- beta-BeO, uniaxial [110] strain of -2%: HSE06 hybrid DFT lowest ω<sub>opt</sub>(Γ) (< 0 if imaginary) 188.8 cm⁻¹
- TiZn in P4/nmm, tetragonal: r2SCAN meta-GGA lowest ω<sub>opt</sub>(Γ) (< 0 if imaginary) 141.9 cm⁻¹
- Ba2TlTaO6 in Fm-3m, +1.6% uniaxial strain along [001]: r2SCAN meta-GGA lowest ω<sub>opt</sub>(Γ) (< 0 if imaginary) -96.26 cm⁻¹
- Mg2CdZn2O5 in R-3m: DFT (PBEsol) lowest ω<sub>opt</sub>(Γ) (< 0 if imaginary) 72.77 cm⁻¹, mean electronic dielectric constant ε<sub>∞</sub> 4.606, direction-averaged lattice contribution to the thermal conductivity at 300 K 5.984 W/(m·K), lattice thermal conductivity perpendicular to the c axis at 300 K 6.739 W/(m·K), c-axis phonon thermal conductivity κ<sub>ph</sub> at T = 300 K 4.475 W/(m·K), mean phonon thermal conductivity κ<sub>ph</sub> at 300 K, excluding phonon-isotope scattering 6.079 W/(m·K)
- LaSc<sub>2</sub>Ga<sub>3</sub> in P4/mmm, tetragonal, (001) in-plane biaxial strain of -1.6%: r2SCAN meta-GGA lowest ω<sub>opt</sub>(Γ) (< 0 if imaginary) 78.52 cm⁻¹
- KBe<sub>4</sub>Sb<sub>3</sub> in P4/mmm, tetragonal: DFT (PBEsol) lowest ω<sub>opt</sub>(Γ) (< 0 if imaginary) -91.10 cm⁻¹
- Ba<sub>3</sub>In<sub>2</sub>O<sub>6</sub> in I4/mmm, tetragonal, +1.5% [110]/[001] shear strain: PET-MAD-S 1.6 (machine-learned potential) lowest ω<sub>opt</sub>(Γ) (< 0 if imaginary) 62.42 cm⁻¹
- NaSbSe<sub>2</sub> in R-3m, rhombohedral: PET-OMat-S (machine-learned potential) lowest ω<sub>opt</sub>(Γ) (< 0 if imaginary) 60.43 cm⁻¹
- Ag<sub>2</sub>CdSnTe<sub>4</sub> in I-42m, tetragonal: r2SCAN meta-GGA lowest ω<sub>opt</sub>(Γ) (< 0 if imaginary) 27.98 cm⁻¹
- CaNbOsGa in F-43m, cubic: HSE06 hybrid DFT lowest ω<sub>opt</sub>(Γ) (< 0 if imaginary) 149.3 cm⁻¹
- TiCo2Al2 in I4/mmm, at 6 GPa: DFT (PBEsol) lowest ω<sub>opt</sub>(Γ) (< 0 if imaginary) 172.2 cm⁻¹
- W<sub>3</sub>S<sub>8</sub>O in Cmmm, orthorhombic, at 2 gigapascals: GFN1-xTB (tight binding) lowest ω<sub>opt</sub>(Γ) (< 0 if imaginary) -504.9 cm⁻¹
- SnGe<sub>3</sub>O<sub>8</sub> in Immm, orthorhombic: DFT (PBEsol) lowest ω<sub>opt</sub>(Γ) (< 0 if imaginary) 122.7 cm⁻¹, direction-averaged lattice contribution to the thermal conductivity at 300 K 20.34 W/(m·K), mean phonon thermal conductivity κ<sub>ph</sub> at 300 K, excluding phonon-isotope scattering 21.08 W/(m·K)
- HgSn<sub>4</sub>S<sub>5</sub> in R-3m, rhombohedral: DFT (PBEsol) (remark: doubtful: differences from other cells or methods may come from unequal k-meshes, smearings or other settings) lowest ω<sub>opt</sub>(Γ) (< 0 if imaginary) 38.14 cm⁻¹
- WNi<sub>3</sub> in P6<sub>3</sub>/mmc, hexagonal: HISS lowest ω<sub>opt</sub>(Γ) (< 0 if imaginary) 101.3 cm⁻¹
- Hf3C2 in P-3m1, on the lattice of Sc3C2: HSE06 hybrid DFT lowest ω<sub>opt</sub>(Γ) (< 0 if imaginary) 77.60 cm⁻¹
- Ti<sub>6</sub>ZnSi in Pm-3, cubic: DFT (PBEsol) lowest ω<sub>opt</sub>(Γ) (< 0 if imaginary) 162.1 cm⁻¹, λ<sub>ep</sub> 0.644, average distance an electron travels between collisions at 300 K 1.919 nm
- wurtzite InP, under uniaxial strain of +1.5% in the [1-100] direction, other dimensions fixed: r2SCAN meta-GGA lowest ω<sub>opt</sub>(Γ) (< 0 if imaginary) 54.92 cm⁻¹
- Sr<sub>2</sub>HgO<sub>2</sub>Cl<sub>2</sub> in C2/m, monoclinic: DFT (PBEsol) lowest ω<sub>opt</sub>(Γ) (< 0 if imaginary) 38.73 cm⁻¹, mean electronic dielectric constant ε<sub>∞</sub> 3.615, long-wavelength refractive index n<sub>∞</sub> averaged over polarisation directions 1.901
- Nb<sub>4</sub>PdAg in Cmmm, orthorhombic, at the lattice parameters of Zr<sub>4</sub>PdAg: DFT (PBEsol) lowest ω<sub>opt</sub>(Γ) (< 0 if imaginary) -160.3 cm⁻¹
- TaW2MoP4 in Amm2: DFT (PBEsol) lowest ω<sub>opt</sub>(Γ) (< 0 if imaginary) 99.30 cm⁻¹, λ<sub>ep</sub> 0.301, average distance an electron travels between collisions at 300 K 8.210 nm
- PbCd<sub>2</sub>STe<sub>2</sub> in P3m1, trigonal: PBEsol+SOC lowest ω<sub>opt</sub>(Γ) (< 0 if imaginary) 28.54 cm⁻¹
- CdHgZn<sub>2</sub>S<sub>4</sub> in R3m, rhombohedral, uniaxial [11-20] strain of -4.5%: Stillinger-Weber (force field) lowest ω<sub>opt</sub>(Γ) (< 0 if imaginary) 45.96 cm⁻¹
- ZrNbAs in P4/nmm, tetragonal: PET-OMAD-S (machine-learned potential) lowest ω<sub>opt</sub>(Γ) (< 0 if imaginary) 93.94 cm⁻¹
- BaRaCaSeO<sub>6</sub> in F-43m, cubic: r2SCAN+D3(BJ) lowest ω<sub>opt</sub>(Γ) (< 0 if imaginary) 110.6 cm⁻¹, mean electronic dielectric constant ε<sub>∞</sub> 3.901, long-wavelength refractive index n<sub>∞</sub> averaged over polarisation directions 1.975, extraordinary minus ordinary refractive index 0.000
- Si3Ge3N8 in R-3m: MACE-MPA-0 (machine-learned potential) lowest ω<sub>opt</sub>(Γ) (< 0 if imaginary) 227.4 cm⁻¹
- Cs<sub>3</sub>RbAu<sub>2</sub>AsP in Pm, monoclinic: r2SCAN meta-GGA lowest ω<sub>opt</sub>(Γ) (< 0 if imaginary) 32.51 cm⁻¹
- BaSrAsI in R3m, rhombohedral, (11-20) in-plane biaxial strain of -1.6%: r2SCAN meta-GGA lowest ω<sub>opt</sub>(Γ) (< 0 if imaginary) 58.33 cm⁻¹
- V<sub>4</sub>WRu in Cmmm, orthorhombic, (001) in-plane biaxial strain of -1%: r2SCAN meta-GGA lowest ω<sub>opt</sub>(Γ) (< 0 if imaginary) 183.8 cm⁻¹
- SrMgTe2 in R-3m: DFT (PBEsol) lowest ω<sub>opt</sub>(Γ) (< 0 if imaginary) 82.20 cm⁻¹, mean electronic dielectric constant ε<sub>∞</sub> 7.426, direction-averaged lattice contribution to the thermal conductivity at 300 K 2.401 W/(m·K), lattice thermal conductivity perpendicular to the c axis at 300 K 2.127 W/(m·K), c-axis phonon thermal conductivity κ<sub>ph</sub> at T = 300 K 2.949 W/(m·K), mean phonon thermal conductivity κ<sub>ph</sub> at 300 K, excluding phonon-isotope scattering 2.430 W/(m·K)
- Sr<sub>6</sub>S<sub>5</sub>Se in C2/m, monoclinic, (001) in-plane biaxial strain of +1.5%: r2SCAN meta-GGA lowest ω<sub>opt</sub>(Γ) (< 0 if imaginary) 93.80 cm⁻¹
- MgHg<sub>2</sub>S<sub>3</sub> in Cc, monoclinic, uniaxial [010] strain of +3.6%: DFT (PBEsol) lowest ω<sub>opt</sub>(Γ) (< 0 if imaginary) 23.44 cm⁻¹